DFT results

DFT (r2SCAN) gives tetragonal ThGeO₄ (I4₁/a) a mean Bader effective charge QB of Th of 2.88 e, a mean Bader effective charge QB of Ge of 2.49 e and a mean Bader effective charge QB of O of -1.34 e. DFT (r2SCAN) predicts that Li4IrO5 (P-1) has an E_hull of 0.0 meV/atom, a cohesive energy Ec of 4.45 eV atom⁻¹, a density of 5.68 g/cm^3 and a SOC-corrected formation energy of -1.698 eV atom⁻¹. DFT (r2SCAN) predicts that orthorhombic Ag₂CaF₄ (Cmmm) has a formation enthalpy of -2.35 eV atom⁻¹. r²SCAN+rVV10 predicts that tetragonal ZrYSb (I4/mmm) has a free-carrier plasma frequency of 3.26 eV, an rms electron group velocity at EF of 3.27 ×10⁵ m/s, a ρλ of 17.5 ×10⁻¹⁶ Ω m², a ħω_p,min of 2.52 eV, a highest plasma frequency ωp in any direction of 3.58 eV and a resistivity × MFP along the best axis of 14.8 ×10⁻¹⁶ Ω m². r²SCAN+rVV10 with HSE06 band edges predicts that Si on Al's site in Ba2YAlSe5 (P-1) (in the growth that favours it most) has a formation energy with the Fermi level at midgap of 0.19 eV. DFT (r2SCAN) gives V2P (Pnma) an unscreened free-electron (Drude) plasma energy of 3.70 eV, a smallest principal value of unscreened ħω_p of 3.52 eV, a lowest plasmon energy of 22.57 eV, a Q_LSP (−ε′/ε″) at 633 nm of 0.09, an opaque-surface solar absorptance α_sol of 38 % and a luminous transmittance T_lum for a 10 nm thin film of 21 %. DFT (r2SCAN) gives tetragonal Cr₂Sc₂Ba₃As₂O₅ (I4/mmm) a density of 5.52 g/cm^3, a formation energy ΔEcp relative to the most competing phases of -15 meV/atom, a cohesive energy Ec of 5.42 eV atom⁻¹ and a D(EF) of 0.32 per eV per atom. r²SCAN with spin–orbit coupling gives rhombohedral MgBiO₃ (R3) (remark: The undoped crystal's own electrons and holes change the coefficient by 10 μV/K or more up to 10¹⁸ per cm³ at 900 K, and the second set's often at heavier doping and lower temperature too. Those values hang on the gap, and on giving electrons and holes the same relaxation time. r2SCAN usually makes a gap too narrow. HSE06 gives these bands a gap of 1.97 eV) an undoped Seebeck coefficient at 900 K of -267 uV/K. AMSET (on r²SCAN's bands) gives rhombohedral ZnBa₃O₄ (R3̄c) (light: 250, lifetime: 1, gap: HSE06, bands: semilocal) an electron mobility μn in the solar cell of 9.7 cm2/V·s and a hole mobility (μh) of the cell's absorber of 3.9 cm2/V·s. r²SCAN with HSE06 band edges predicts that Mg on Al's site in AlTaO4 (C2/m) (in the growth that favours it most) has a formation energy in the +1 charge state with the Fermi level at the valence band maximum of 2.11 eV, a formation energy in the 0 charge state with the Fermi level at the valence band maximum of 2.21 eV and a formation energy in the -1 charge state with the Fermi level at the valence band maximum of 3.44 eV. DFT (r2SCAN) gives orthorhombic Al₅Cu₄Sr₂ (Fmmm) an average Bader volume of Sr of 18.9 Å3, an average Bader volume of Cu of 24.0 Å3 and an average Bader volume of Al of 15.1 Å3. r²SCAN+rVV10 predicts that OsAs₂(010) on hexagonal MoTe₂(0001) has an interfacial work of separation of 0.429 J/m², a shortest interatomic distance across the interface of 3.12 Å and an interface dipole barrier of 0.469 eV.